First-principles data

[DFT (PBEsol)] PtNiLiSb (100) [P4/nmm], ISPIN = 1: surface energy σ = 0.89 J m⁻²
[r2SCAN+rVV10] sodium thallide (100) [Cmcm]: surface energy σ = 0.34 J m⁻²
[r2SCAN meta-GGA] TmLaO3 (100) [Pnma], outermost layer 2 O, subsurface LaO: surface energy σ = 1.19 J m⁻²
[r2SCAN meta-GGA] BaSrMgWO6 [F-43m], (110) surface: surface energy σ = 1.18 J m⁻²
[r2SCAN meta-GGA] SrCu2GeS4 [P3221], (11-20) surface (remark: may be polar): surface energy σ = 0.63 J m⁻²
[r2SCAN+rVV10] PbSb2Te4 [R-3m], (0001) surface, ending in Te over Sb: surface energy σ = 0.16 J m⁻²
[DFT (PBEsol)] NiCo (001) [C2/m], 15.1 Å thick film: surface energy σ = 2.62 J m⁻²
[r2SCAN meta-GGA] Mg2BaS3 (010) [Immm]: surface energy σ = 0.48 J m⁻²